{"formula": "CeTlNa2I6", "sg": "R3", "xc": "r2SCAN+U", "electron effective mass mn* (density of states) [mₑ]": 26, "NC (300 K) [cm^-3]": 3.3e+21, "gap to the next-higher conduction band in the same spin channel [eV]": 0.00, "separation between Ec↑ and Ec↓ [eV]": 0.89, "hole density-of-states effective mass [mₑ]": 19, "effective DOS Nv (T = 300 K) [cm^-3]": 2e+21}
{"formula": "Ce2ZrTiN5", "sg": "Cmc21", "xc": "r2SCAN meta-GGA", "electron occupation of the 5d subshell per cerium atom": 1.5, "occupied Ce 5d band centre relative to EF [eV]": -3.54, "electron occupation of the 4f subshell per cerium atom": 1.0, "occupied Ce 4f band centre relative to EF [eV]": -1.33, "electron occupation of the 4d subshell per zirconium atom": 2.0, "occupied Zr 4d band centre relative to EF [eV]": -3.77}
{"formula": "Th4CmO10", "sg": "I4/mmm", "xc": "r2SCAN meta-GGA", "electron effective mass mn* (density of states) [mₑ]": 4.2, "NC (300 K) [cm^-3]": 2.2e+20, "gap to the next-higher conduction band in the same spin channel [eV]": 2.93, "mh* [mₑ]": 1.9, "hole density-of-states effective mass [mₑ]": 3.8, "effective DOS Nv (T = 300 K) [cm^-3]": 1.9e+20}
{"formula": "V2Cr3TlS8", "sg": "Cm", "xc": "r2SCAN meta-GGA", "b-axis hole effective mass [mₑ]": 1.6, "hole effective mass at 4° from the normal to the bc plane [mₑ]": 1.8, "mh* (4° from c) [mₑ]": 4.5}
{"formula": "C30H28N2S16", "sg": "P-1", "xc": "r2SCAN+rVV10", "E_above_hull [meV/atom]": 217, "cohesive energy per atom [eV atom⁻¹]": 4.60, "mass per unit volume [g/cm^3]": 1.68}
{"formula": "MoV2SiO6", "sg": "P1", "xc": "r2SCAN+U", "mean vibrational wavenumber of the V sublattice [1/cm]": 284, "mean vibrational wavenumber of the Mo sublattice [1/cm]": 221, "mean vibrational wavenumber of the Si sublattice [1/cm]": 468, "mean vibrational wavenumber of the O sublattice [1/cm]": 499}
{"formula": "Mg3Ir4Al", "sg": "P4/mmm", "xc": "r2SCAN meta-GGA", "bandgap calculated with spin–orbit coupling (SOC) [eV]": 0.00}
{"formula": "Bi2KRb2Cl9", "sg": "P321", "xc": "HSE06 hybrid DFT", "calculated direct gap Eg^dir [eV]": 4.11, "bandgap calculated with spin–orbit coupling (SOC) [eV]": 2.90, "calculated lowest direct bandgap including spin-orbit interaction [eV]": 3.10}
{"formula": "Ti2BrCl3", "sg": "Pmn2_1", "xc": "r2SCAN+U+rVV10", "me* along b [mₑ]": 3.3, "me* along a [mₑ]": 5.3, "effective electron mass in the c direction [mₑ]": 22}
{"formula": "MnMoB2", "sg": "Amm2", "xc": "r2SCAN meta-GGA", "real dielectric function ε1(633 nm)": 5.8, "Im(ε) at 633 nm": 30}
{"formula": "PuUNa2Se4", "sg": "P2/m", "xc": "r2SCAN+rVV10", "E_above_hull [meV/atom]": 0.0, "cohesive energy per atom [eV atom⁻¹]": 4.51, "mass per unit volume [g/cm^3]": 6.63, "ΔHf (incl. SOC) [eV atom⁻¹]": -1.642}
{"formula": "a-Al0.55Si0.26P0.19O1.82", "xc": "r2SCAN+rVV10", "remark": "a learned potential made the glass", "phonon heat capacity Cv(500 K) in the harmonic approximation [kJ/(kg K)]": 0.984, "phonon heat capacity Cv(600 K) in the harmonic approximation [kJ/(kg K)]": 1.04}